r2SCAN+U gives CoO$_7$P$_2$ (P$\bar{1}$) a 44 component of the elastic stiffness tensor in Voigt notation of 80.1 GPa, a 55 component of the elastic stiffness tensor in Voigt notation of 69.3 GPa, a 66 component of the elastic stiffness tensor in Voigt notation of 43.7 GPa, a 14 component of the elastic stiffness tensor in Voigt notation of 13.1 GPa, a 15 component of the elastic stiffness tensor in Voigt notation of 16.1 GPa and a 16 component of the elastic stiffness tensor in Voigt notation of -17.7 GPa.

Boltzmann equation in r2SCAN+rVV10 predicts that AsIn$_3$S$_3$ (Cm) has a wave-like tunneling fraction of the lattice thermal conductivity at 300 K from r2SCAN with van der Waals corrections of 3.00 %, a lattice thermal conductivity anisotropy ratio κ$_{max}$/κ$_{min}$ at 300 K (BTE, r2SCAN) of 2.92, a 300 K lattice thermal conductivity (LTC) in the lowest-κ direction from r2SCAN Boltzmann transport calculations of 1.27 W/m·K, a mode-averaged phonon linewidth normalized by frequency at 300 K in r2SCAN with van der Waals corrections of 2.5 % and a direction-averaged lattice contribution to the thermal conductivity at 300 K from Boltzmann transport theory at the r2SCAN level of 2.48 W/m·K.

r2SCAN gives BaPdZn (P6$_3$/mmc) an imaginary part of the interband dielectric function at 0.5 eV of 28, an imaginary part of the interband dielectric function at 0.75 eV of 29, an imaginary part of the interband dielectric function at 1 eV of 23, an imaginary part of the interband dielectric function at 1.25 eV of 19, an imaginary part of the interband dielectric function at 1.5 eV of 19 and an imaginary part of the interband dielectric function at 2 eV of 13.

r2SCAN predicts that ZnTeO4 (C2/c) has an energy above hull (E$_{hull}$) of 86 meV atom⁻¹, a cohesive energy E$_c$ of 3.69 eV/atom, a theoretical density of 5.35 g/cm^3 and a formation energy with SOC of -1.157 eV/atom.

r2SCAN predicts that AuCo$_2$Hf (P4/mmm) has a theoretical density of 14.47 g/cm^3, a mean nearest-neighbor separation of 2.678 angstrom, an a-axis lattice constant of 3.964 angstrom, a cell length c of 3.603 angstrom and a mean distance between the gold site and the 12 closest atoms of 2.720 angstrom.

r2SCAN+rVV10 with HSE06 band edges gives RuS$_2$(100) covered by Sb(01$\bar{1}$5) (remark: this method failed a lab check: a barrier's change between two metals on one substrate) a barrier height Φ$_{Bn}$ of 0.40 eV and a barrier height Φ$_{Bp}$ of 1.34 eV.

PET-OMat-S (machine-learned potential) predicts that LaMnFePb2 (I-4m2) (remark: not the ground state) has a minimum optical phonon frequency ω$_{min}$ at the Γ point (imaginary modes negative) of -46.71 cm^-1.

r2SCAN+D3(BJ) predicts that C$_{18}$H$_{10}$Cl$_2$O$_2$Te$_2$ (P2$_1$/c) has a cell volume per atom of 12.1 Å³/atom.

Boltzmann equation in the hybrid HSE06 predicts that CuTe$_3$ThTl (Pnma) (temperature: 300) has an average lattice thermal conductivity at 300 K from the Boltzmann transport equation (HSE06) of 0.55 W/m·K, a phonon thermal conductivity κ$_{ph}$ in the direction where it is lowest, from the Boltzmann equation with HSE06 at 300 K of 0.51 W/m·K, a lattice thermal conductivity anisotropy ratio κ$_{max}$/κ$_{min}$ at 300 K (BTE, HSE06) of 1.26, a mean relative phonon linewidth at 300 K (BTE, HSE06) of 6.20 % and a fractional contribution of the wave-like channel to κ$_{ph}$ at T = 300 K (BTE, HSE06 force constants) of 24.40 %.

r2SCAN+SOC predicts that hole carriers in La$_4$O$_4$SSe$_2$ (Amm2) has a maximum power factor divided by relaxation time at 300 K of 31 ×10¹⁰ W/(m K² s), a maximum power factor divided by relaxation time at 600 K of 55 ×10¹⁰ W/(m K² s) and a maximum power factor divided by relaxation time at 900 K of 67 ×10¹⁰ W/(m K² s).

HSE06 predicts that Sr3Ir2O9 (R-3c) has a calculated direct band gap of 2.24 eV.

HSE06 gives RhSi$_2$Y$_2$ (C2/m) a density of states within about 0.2 eV of the Fermi energy of 0.478 states/eV per atom.

PBEsol+DMFT gives MgN$_2$V (P6$_3$/mmc) a max. long-lived d moment (PM state) of 0.440 Bohr magnetons, a highest instantaneous on-site magnetic moment of the d electrons of 1.682 Bohr magnetons and a quasiparticle mass renormalisation of 1.611.

r2SCAN+rVV10 predicts that Na$_3$Pa$_2$PuTe$_6$ (C2/m) has a net magnetization of 0.00 Bohr magnetons per atom.

SevenNet-0 (machine-learned potential) gives Fe$_2$Sb$_3$ (R$\bar{3}$c) (-0.75% biaxial strain in the (0001) plane) (remark: doubtful: it relaxed to a cell whose proportions differ from the given one's by over 8%) an energy relative to the unstrained structure of 0.439 meV atom⁻¹ and a mean in-plane stress σ$_∥$ (positive = tensile) of -0.441 GPa.

r2SCAN predicts that C$_6$FeFr$_2$MnN$_6$ (Fm$\bar{3}$m) has a mean Bader charge on francium atoms of 0.92 e, a mean Bader charge on manganese atoms of 1.60 e, a mean Bader charge on iron atoms of 1.04 e, a mean Bader charge on carbon atoms of 0.81 e and a mean Bader charge on nitrogen atoms of -1.56 e.

r2SCAN gives DyHg (Pm$\bar{3}$m) a number of 5d electrons per dysprosium atom in filled states of 2.4, an E$_F$-referenced center of mass of the occupied Dy 5d partial DOS of -2.20 eV, a number of 5d electrons per mercury atom in filled states of 9.8 and an E$_F$-referenced center of mass of the occupied Hg 5d partial DOS of -7.83 eV.

r2SCAN gives AgNpO$_5$Se (P$\bar{1}$) a B/G ratio of 2.35, a longitudinal sound velocity of 3.68 km s⁻¹, a speed of sound (transverse waves) of 1.92 km s⁻¹, a mean acoustic wave velocity of 2.15 km s⁻¹, a T$_{Debye}$ of 260 K and a minimum lattice thermal conductivity of 0.69 W/m·K.

r2SCAN gives a Ca$_3$Pd$_2$(10$\bar{1}$1) slab (R$\bar{3}$) (Pd-terminated, with Ca beneath) a work function of 2.90 eV.

phonons alone in r2SCAN, at 300 K predicts that CoLa$_3$Zn (C2/m) has an electron mean free path at 300 K of 1.9 nm and a phonon contribution to the electrical resistivity at 300 K of 177.98 micro-ohm cm.

r2SCAN with HSE06 band edges predicts that a Mg atom occupying an Y lattice site in orthorhombic O$_{12}$W$_3$Y$_2$ (remark: further charges may be stable) has an acceptor ionization energy (0/-1) of 1.66 eV and a (0/-1) charge transition level below the CBM of 4.50 eV.

r2SCAN+rVV10 gives FeSe$_2$(001) with a ZnSnSb$_2$(110) overlayer a separation work of 0.95 J/m^2, a shortest interatomic distance across the interface of 2.47 angstrom and an interface dipole barrier of -0.34 eV.

r2SCAN gives Ti2FeCoSi (R3m) a net magnetization of 0.00 Bohr magnetons per atom.

r2SCAN+rVV10 predicts that Sb$_2$Te$_3$(0001) with a Cu(111) overlayer (remark: this method failed a lab check: work of separation) has a separation work of 1.11 J/m^2.

HSE06 gives ordered Sn$_{0.1}$Ge$_{0.1}$Si$_{0.8}$ (Imm2) (+2% uniaxial strain along [001]) a longest Ge–X distance (X = first-shell neighbor) of 2.415 angstrom and a mean strain normal to the load axis of -0.520 %.

r2SCAN+rVV10 gives CoK$_4$P$_2$S$_8$ (P$\bar{1}$) a largest magnetic moment from the spin density integrated over an atomic sphere of 1.05 Bohr magnetons.

r2SCAN predicts that BaAgAuZn2 (Imm2) has a hyperbolic spectral bandwidth Δ(ħω) of 0.00 eV and a mean imaginary part of the interband dielectric function from 800 to 2500 nm of 40.

r2SCAN predicts that O$_2$Pr$_2$S (P$\bar{3}$m1) (at 600 K) has a third- to second-order force ratio F$_3$/F$_2$ in percent at classical thermal displacements of 21, a four-phonon scattering as a percentage of all scattering of heat-carrying phonons of 8 and a percentage of lattice thermal conductivity from wave-like tunnelling of 2.

Boltzmann equation in r2SCAN gives Cu$_2$S$_2$SiTe$_2$Zn (C2) a fractional contribution of intermode tunnelling to κ$_{ph}$ at T = 300 K from the phonon Boltzmann equation in r2SCAN of 1.32 %, a lattice thermal conductivity anisotropy ratio κ$_{max}$/κ$_{min}$ at 300 K (BTE, r2SCAN) of 1.05, a 300 K lattice thermal conductivity (LTC) in the lowest-κ direction from r2SCAN Boltzmann transport calculations of 5.79 W/m·K, an average phonon broadening relative to mode frequency at 300 K from the BTE with the r2SCAN functional of 2.41 % and a r2SCAN direction-averaged lattice thermal conductivity κ$_L$ at 300 K of 5.93 W/m·K.

HSE06 predicts that Hf on Si's site next to S on O's site in α-quartz SiO2 (P3221) (remark: some electrons of Hf_Si–S_O(-2) may be the host's own; the host may rearrange around Hf_Si–S_O(-2)) has a metastable (-1/-2) charge transition level above the VBM of 6.90 eV and a metastable (-1/-2) charge transition level below the CBM of 0.88 eV.

r2SCAN predicts that ScRh4In3 (I4/mmm) has a nearest-neighbour Rh–In distance of 2.76 angstrom and a nearest-neighbour Sc–Rh distance of 2.78 angstrom.

r2SCAN gives Ag$_4$Al$_6$Ca (P$\bar{6}$m2) a perceptual lightness L* of 84, a CIELAB a* (+ red, − green) of 5, a color parameter b* of 0.00 and a chroma in the CIE L*a*b* colour space of 5.